{"formula": "ZnRu2O4", "sg": "Fd-3m", "xc": "r²SCAN", "conventional cell volume (Z = 8) [Å³]": 616.6}
{"formula": "tetragonal Cs4NaPu3O12", "sg": "I4/m, no. 87", "xc": "r2SCAN+U", "conventional cell volume (40 atoms) [Å³]": 690.4}
{"formula": "RbLiCaTe2", "sg": "I-4m2", "xc": "PET-OMAD-S (machine-learned potential)", "conventional cell volume [Å³]": 355.3, "number of atoms in the cell": 10, "volume per atom [Å³]": 35.53}
{"formula": "tetragonal magnesium zirconate", "sg": "P4mm, no. 99", "xc": "PBEsol", "conventional cell volume [Å³]": 69.50, "number of atoms in the cell": 5}